Simulation summary

Formula & Symmetry & Method & Largest shear thickness coupling k2 [%] & Largest clamped film e31f [C/m²] & Largest harvesting figure [GPa] \\
\hline
Zn2ScSbO6 & R3 & r2SCAN meta-GGA & 2.0 & 0.98 & 4.2 \\